Compound, Symmetry, Theory, Result
Li₂TaNbO₆, #146, PBEsol, conventional cell volume (hexagonal axes) 315.2 Å³; number of formula units Z 3
Ta₃Te₄, #176, r2SCAN+rVV10, conventional cell volume 359.7 Å³; number of atoms in the cell 14
VCoGe, #107, HSE06, conventional cell volume (6 atoms) 71.96 Å³; volume per atom 11.99 Å³
ordered CuGa₀.₅Al₀.₅SeS, #5, r2SCAN+rVV10, conventional cell volume (16 atoms) 316.8 Å³
MnHgVO4, Cmcm, PBE+U, conventional cell volume (Z = 4) 384.4 Å³
SnSSe, #10, vdW-DF-cx, conventional cell volume 145.3 Å³; number of atoms in the cell 6
V₃Mn₂Al, #123, PET-OMat-S (machine-learned potential), conventional cell volume (6 atoms) 76.09 Å³
SrTiN₂, #187, r2SCAN, conventional cell volume 63.19 Å³; number of atoms in the cell 4; volume per atom 15.80 Å³
Ca2Hg3Tl3, Pn-3m, r2SCAN, conventional cell volume (Z = 2) 421.3 Å³; volume per atom 26.33 Å³
W2GeSiO8, Cmm2, PET-MAD-S 1.6 (machine-learned potential), conventional cell volume 234.4 Å³; number of formula units Z 2
ordered Bi₂Si₀.₅Ge₀.₅O₅, #8, r2SCAN, conventional cell volume 459.1 Å³; number of atoms in the cell 32
BiIn₂GaSe₆, #146, PBE, conventional cell volume (hexagonal axes) 806.4 Å³; number of atoms in the cell 30; volume per atom 26.88 Å³
RbCuSc₂O₄, #187, HSE06, conventional cell volume 109.5 Å³; number of atoms in the cell 8; volume per atom 13.69 Å³
ZnSnAs₂, #160, PBEsol+D3(BJ), conventional cell volume (hexagonal axes) 289.6 Å³; number of formula units Z 3
BaHfZn₂, #123, PET-MAD-S 1.6 (machine-learned potential), conventional cell volume (4 atoms) 94.77 Å³
Sr₂ZrRuO₆, #12, PBE, conventional cell volume (20 atoms) 265.8 Å³
TaNb₅C₅, #8, PBEsol, conventional cell volume (22 atoms) 264.0 Å³; volume per atom 12.00 Å³
ReTcO₆, #123, r2SCAN, conventional cell volume (8 atoms) 104.8 Å³
Mg₅Bi, #155, r2SCAN, conventional cell volume (hexagonal axes) 428.9 Å³; number of formula units Z 3
Cu3GeCl2F6, C2/m, r2SCAN+U, conventional cell volume 335.0 Å³; number of atoms in the cell 24
CuNiV₄O₁₂, #5, r2SCAN+U, conventional cell volume 469.1 Å³; number of atoms in the cell 36
rocksalt LiF, -, PBEsol, conventional cell volume 64.15 Å³; number of atoms in the cell 8
Cr₂CoB₂, #71, r2SCAN, conventional cell volume (10 atoms) 88.10 Å³
Ta5W4, P-3m1, PBEsol, conventional cell volume (Z = 1) 149.8 Å³
MnFeCo, #156, MEAM (force field), conventional cell volume 35.02 Å³; number of formula units Z 1
Ag₂IrBr₆, #225, r2SCAN, conventional cell volume (36 atoms) 972.0 Å³
CsRbCa₂HfNb₂O₁₀, #26, r2SCAN, conventional cell volume 996.2 Å³; number of atoms in the cell 68
defect chalcopyrite CdGa₂Te₄, #82, PET-OMAD-S (machine-learned potential), conventional cell volume 438.5 Å³; number of formula units Z 2
ScVO₃, #62, r2SCAN, conventional cell volume 205.0 Å³; number of atoms in the cell 20; volume per atom 10.25 Å³
Pt₂Ni₃Si₂, #12, r2SCAN, conventional cell volume 172.7 Å³; number of atoms in the cell 14
BaSc2SnO6, R32, rigid-ion Morse (force field), conventional cell volume (hexagonal axes) 396.9 Å³; number of atoms in the cell 30
Pt₆InSb, #123, r2SCAN, conventional cell volume (Z = 1) 130.9 Å³